Simulation summary

rhombohedral Sn2ZnNi4Y (R-3m, #166) by r2SCAN meta-GGA -> bare conduction-electron plasma energy Ep 4.92 eV, lowest bare plasma energy over all polarisations 3.73 eV, energy of the lowest plasmon mode 13.63 eV, negative of the ratio of the real to the imaginary part of the permittivity at 633 nm 0.47, solar absorptance αs (opaque) 38 %, VLT (10 nm film) 37 %
monoclinic ordered BaIn1.5Ga0.5 (Cm, #8) by r2SCAN meta-GGA -> 46 component of the elastic stiffness tensor in Voigt notation -1.9 GPa
1L MoS2/Ag(111) interface by r2SCAN+rVV10 with HSE06 band edges (remark: this method failed a lab check: a barrier's change between two contacts, against spectra) -> n-type SBH 0.312 eV, p-type SBH 1.765 eV
orthorhombic Sn3AgY (Pbcm, #57) by r2SCAN meta-GGA -> density of states at the Fermi level 0.43 per eV per atom
monoclinic Ge7F16 (Cc, #9) by r2SCAN+rVV10 -> theoretical band gap of the nonpolar reference structure 4.99 eV
orthorhombic CuYLaSi3 (Fmmm, #69) by r2SCAN meta-GGA -> bulk modulus B0 100 GPa
Pnma PtSi(101) on P-6m2 InSe(0001) by r2SCAN+rVV10 -> closest atomic contact across the interface 2.67 Å, interfacial dipole shift 0.420 eV
cubic Fe4TaY (F-43m, #216) by r2SCAN meta-GGA -> bulk modulus B0 131 GPa